Simulation summary

rock-salt ScSb (Fm-3m), at 1.5 GPa by r2SCAN → e-ph coupling constant 0.094, electron mean free path at room temperature 32.07 nm